Ga3NiCa3 in P-1, Pd dopant on a Ni site, 1/4 substitution / DFT-HSE06 / D(E) averaged from about 0.4 eV below to about 0.4 eV above EF: 0.478 states/eV per atom
InZnBrCl2 in P2_1/m / r2SCAN+rVV10 / energy above the hull (EAH): 31 meV atom⁻¹ / atomisation energy per atom: 2.81 eV atom⁻¹ / mass per unit volume: 4.04 g/cc